We ran DFT (r2SCAN) on MgB (R-3m) and found that its G is 65 GPa and its Young's modulus of elasticity is 158 GPa. We ran DFT (r2SCAN) on tetragonal YSc12Al3 (P4/mmm, no. 123) and found that its G is 38.0 GPa, its Young's modulus of elasticity is 94.3 GPa, its lateral contraction ratio ν is 0.24, its crystallographic density D_x is 3.18 g/cm^3, its bulk modulus is 60.2 GPa and its elastic anisotropy (universal index) is 0.55. We ran r2SCAN+rVV10 on HfP2S6 (R3) and found that its G is 15 GPa and its Young's modulus of elasticity is 37 GPa. We ran DFT (r2SCAN) on rhombohedral CaSi(BO3)2 (R-3, no. 148) and found that its G is 83.6 GPa, its Young's modulus of elasticity is 212 GPa, its lateral contraction ratio ν is 0.27, its crystallographic density D_x is 3.27 g/cm^3, its bulk modulus is 142 GPa and its elastic anisotropy (universal index) is 2.3.